First-principles data

Calculations on Fm-3m HfO2(110) on P-4m2 AlInAs2(100) [zincblende (110)] with r2SCAN+rVV10 with HSE06 band edges yield a valence band offset E_v(HfO2) − E_v(AlInAs2) of -3.79 eV and a conduction band offset E_c(HfO2) − E_c(AlInAs2) of 0.246 eV.
Calculations on the P-4m2 CdZnTe2 (100) [zincblende (110)]/F-43m InAs (110) interface with r2SCAN+rVV10 with HSE06 band edges (remark: not checked against measurements) yield a valence band offset E_v(CdZnTe2) − E_v(InAs) of -0.10 eV and a conduction band offset E_c(CdZnTe2) − E_c(InAs) of 1.14 eV.
Calculations on the P-4m2 InGaSb2 (100) [zincblende (110)]/Pmc21 ScAlN2 (100) [wurtzite (11-20)] interface with r2SCAN+rVV10 with HSE06 band edges yield a valence band offset E_v(InGaSb2) − E_v(ScAlN2) of 1.87 eV and a conduction band offset E_c(InGaSb2) − E_c(ScAlN2) of -2.22 eV.
Calculations on Fm-3m CaF2(111) on C2/c Bi2Se3O10(110) with r2SCAN+rVV10 with HSE06 band edges yield a valence band offset E_v(CaF2) − E_v(Bi2Se3O10) of -1.78 eV.
With r2SCAN+rVV10 with HSE06 band edges, we obtain for the Pnma YF3 (101)/P-3m1 ThCu2P2 (0001) interface a valence band offset E_v(YF3) − E_v(ThCu2P2) of -6.24 eV and a conduction band offset E_c(YF3) − E_c(ThCu2P2) of 3.72 eV.
With r2SCAN+rVV10 with HSE06 band edges, we obtain for the P63/mmc BN (0001)/C2/m Ga2O3 (100) interface a valence band offset E_v(BN) − E_v(Ga2O3) of 1.41 eV and a conduction band offset E_c(BN) − E_c(Ga2O3) of 2.76 eV.
Calculations on the P4/nmm BaZrN2 (001)/P63/mmc BaAgP (10-10) interface with r2SCAN+rVV10 with HSE06 band edges yield a valence band offset E_v(BaZrN2) − E_v(BaAgP) of -0.30 eV and a conduction band offset E_c(BaZrN2) − E_c(BaAgP) of 0.95 eV.
Calculations on the P3221 SiO2 (10-10)/P63mc AlN (11-20) interface with r2SCAN+rVV10 with HSE06 band edges yield a valence band offset E_v(SiO2) − E_v(AlN) of -2.37 eV and a conduction band offset E_c(SiO2) − E_c(AlN) of -0.15 eV.